Simulation summary

LDA (VWN) run on PbSn (R-3m) finished: electronic density of states near the Fermi level (within about 0.2 eV) = 0.516 states/eV per atom, mean carrier speed at the Fermi energy = 13.26 10⁵ m/s
LDA run on cubic Laves phase HfZn2, -0.8% isotropic strain within the (001) plane finished: electronic density of states near the Fermi level (within about 0.2 eV) = 1.091 states/eV per atom, strain energy = 1.690 meV per atom, average in-plane stress (tensile positive) = -2.340 GPa
PBE run on TiNbC (P3m1) finished: electronic density of states near the Fermi level (within about 0.2 eV) = 0.999 states/eV per atom, mean carrier speed at the Fermi energy = 2.547 10⁵ m/s
r2SCAN run on B2 MgPd, -1% isotropic strain within the (001) plane finished: electronic density of states near the Fermi level (within about 0.2 eV) = 0.389 states/eV per atom, orientationally averaged unscreened plasma frequency = 7.502 eV, basal-plane Drude plasma energy ħω_p = 7.210 eV, Drude plasma energy ħω_p along the c axis = 8.056 eV, product of resistivity and electron mean free path, averaged over directions = 8.546 10⁻¹⁶ Ω m², ρλ figure of merit for basal-plane transport = 8.623 10⁻¹⁶ Ω m²
r2SCAN run on AlB2-type ScB2, under +2.25% shear between [11-20] and [1-100] finished: electronic density of states near the Fermi level (within about 0.2 eV) = 0.281 states/eV per atom, mean carrier speed at the Fermi energy = 6.297 10⁵ m/s, orientationally averaged unscreened plasma frequency = 5.606 eV, product of resistivity and electron mean free path, averaged over directions = 10.44 10⁻¹⁶ Ω m², strain energy = 3.732 meV per atom, τ_shear = 5.279 GPa
PBEsol run on Zr2CB (P-3m1), same cell size and shape as Zr2CN finished: electronic density of states near the Fermi level (within about 0.2 eV) = 0.464 states/eV per atom, mean carrier speed at the Fermi energy = 4.473 10⁵ m/s, orientationally averaged unscreened plasma frequency = 4.851 eV, basal-plane Drude plasma energy ħω_p = 3.818 eV, Drude plasma energy ħω_p along the c axis = 6.438 eV, product of resistivity and electron mean free path, averaged over directions = 11.06 10⁻¹⁶ Ω m²
r2SCAN run on Ti2Mo2CN (I-4m2) finished: electronic density of states near the Fermi level (within about 0.2 eV) = 0.802 states/eV per atom, G_Hill = 81.07 GPa, isotropic Young's modulus in the Voigt–Reuss–Hill (VRH) scheme = 213.7 GPa, C11 = 410.3 GPa, C12 = 155.6 GPa, C13 = 136.5 GPa
r2SCAN run on HfTiN2 (R3m) finished: electronic density of states near the Fermi level (within about 0.2 eV) = 0.357 states/eV per atom, mean carrier speed at the Fermi energy = 4.955 10⁵ m/s
PBE run on W3Nb2 (R-3m), same cell size and shape as W3Mo2 finished: electronic density of states near the Fermi level (within about 0.2 eV) = 0.455 states/eV per atom
LDA run on NbAs (P63/mmc) finished: electronic density of states near the Fermi level (within about 0.2 eV) = 0.489 states/eV per atom, mean carrier speed at the Fermi energy = 2.621 10⁵ m/s
PBEsol run on Nb2C (P-3m1) finished: electronic density of states near the Fermi level (within about 0.2 eV) = 0.479 states/eV per atom, G_Hill = 57.06 GPa, isotropic Young's modulus in the Voigt–Reuss–Hill (VRH) scheme = 158.3 GPa, C11 = 427.9 GPa, C12 = 152.8 GPa, C13 = 128.6 GPa
revPBE+D3(BJ) run on CaSi2Ge2 (P-3m1), on the lattice of CaAl2Ge2 finished: electronic density of states near the Fermi level (within about 0.2 eV) = 0.301 states/eV per atom
LDA run on TaS2, ultrathin sheet, bilayer, parallel stacking, S over S finished: electronic density of states near the Fermi level (within about 0.2 eV) = 0.738 states/eV per atom, bilayer binding energy = 0.122 J/m^2
LDA run on epsilon-Ti2N (P42/mnm), +1.2% biaxial strain in the (001) plane finished: electronic density of states near the Fermi level (within about 0.2 eV) = 0.470 states/eV per atom, strain energy = 5.206 meV per atom, average in-plane stress (tensile positive) = 5.719 GPa
PBEsol run on Hf4CN3 (Pm-3m) finished: electronic density of states near the Fermi level (within about 0.2 eV) = 0.257 states/eV per atom
revPBE run on Cd3SnS4 (P4/mmm) finished: electronic density of states near the Fermi level (within about 0.2 eV) = 0.103 states/eV per atom